First-principles data

Ba3Sc(CO3)F7 in Cmcm, electrons
functional: r²SCAN + spin-orbit coupling
remark: The electrons are so heavy that they may hop rather than move in bands, which the calculation assumes
peak thermoelectric power factor per relaxation time at 300 K: 2.6 ×10¹⁰ W/(m K² s)
peak thermoelectric power factor per relaxation time at 600 K: 2.1 ×10¹⁰ W/(m K² s)
peak thermoelectric power factor per relaxation time at 900 K: 1.6 ×10¹⁰ W/(m K² s)